Formula & Space group & Method & Plasma energy of the conductivity under 0.5 eV by DMFT [eV] \\
\hline
FeCoP2 & P21/m & r2SCAN+DMFT at 600 K with no U on the anions and a fixed double counting, paramagnetic, from the conductivity under 0.5 eV & 3.08 \\
Mn₁₃Ge₂ & P1̄ & r2SCAN+DMFT at 600 K with a fixed double counting, paramagnetic, from the conductivity under 0.5 eV & 3.82 \\